Calculated properties

formula & space group & method & remark & result \\
\hline
GaCoMn & I4mm, No. 107 & DFT-r2SCAN & - & magnetic moment 5.00 μB/formula unit \\
PdPtFe$_{3}$Mn & Pmm2, No. 25 & TM & doubtful: the cells may be in different spin or electronic states, so their differences needn't come from the stated change; another spin order may be lower & total spin moment 12.25 μB per formula unit \\
Cu$_{3}$CdMg$_{2}$O$_{6}$ & Cm, No. 8 & DFT-PBE & another spin order may be lower & magnetic moment per formula unit 2.52 μB \\
calcite-type SrCO$_{3}$ & R$\bar{3}$c, No. 167 & DFT-r2SCAN & - & magnetic moment per formula unit 0.00 μB \\
Co$_{2}$TiZr & Fm$\bar{3}$m, No. 225 & DFT-PBEsol & - & total magnetic moment 1.08 μB per formula unit \\
EuPd3 & Pm-3m & HSEsol & other calculations of this phase find no net moment & total spin moment per formula unit 6.14 μB \\
InPt$_{4}$NiP & P4/mmm, No. 123 & DFT-r2SCAN & - & net magnetic moment 0.00 μB/formula unit \\
CuBiCs$_{2}$Br$_{6}$ & Fm$\bar{3}$m, No. 225 & DFT-r2SCAN & - & net moment per formula unit 0.00 μB \\
PtRb$_{2}$Br$_{2}$Cl$_{4}$ & I4/mmm, No. 139 & DFT-PBE & - & net moment per formula unit 0.00 μB \\
PbBr$_{2}$ & P321, No. 150 & DFT-r2SCAN & - & net moment 0.00 μB/formula unit \\
Au$_{2}$Zr$_{2}$HfN$_{2}$ & R$\bar{3}$m, No. 166 & DFT-r2SCAN & - & net magnetic moment 0.00 μB per formula unit \\
Fe$_{2}$MgO$_{3}$ & Immm, No. 71 & DFT-HSE06 & another spin order may be lower & magnetic moment per formula unit 8.00 μB \\